Computed values

Compound  Space group  Functional  Result
BaZnPbGa2  Imm2  r²SCAN  B_0 46 GPa
La6GaSn2  P-62m, hexagonal  r²SCAN  EFG V_zz (Ga) -3.83 ×10²¹ V/m²; EFG asymmetry parameter η at the Ga site 0.01; magnitude of the Ga quadrupole coupling constant 15.9 MHz; highest nuclear quadrupole resonance frequency of gallium 7.93 MHz; EFG V_zz (Sn) 5.11 ×10²¹ V/m²; EFG asymmetry parameter η at the Sn site 0.00